First-principles data

Task: estimate the HSE06 result for interstitial C next to interstitial O in 4H-SiC [P63mc].
Answer: binding energy (positive if they attract) (Fermi level at the valence band's top) 2.60 eV, binding energy (positive if they attract) (Fermi level at mid-gap) 2.82 eV, binding energy (positive if they attract) (Fermi level at the conduction band's bottom) 0.74 eV and binding energy (positive if they attract) (between neutral defects) 2.40 eV